{"formula": "PdCuZnAl", "sg": "F-43m", "xc": "r²SCAN", "unit cell volume (16 atoms) [Å³]": 215.1}